When monoclinic PbTiGeO5 in C2/c is calculated with GGA-PBEsol, the cell volume is 413.9 Å³, the number of formula units Z is 4 and the volume per atom is 12.94 Å³.